Calculated properties

formula	symmetry	method	heat of formation [eV atom⁻¹]
AgBi2O3F	P21/m	r2SCAN+rVV10	-1.33
C12H26Cl4N2O2Pt	P-1	r2SCAN+rVV10	-0.33